Computed values

We ran DFT (r2SCAN) on the Nb-Ru compound Nb4Ru [C2/m, #12] and found that its N(EF) is 0.71 per eV per atom.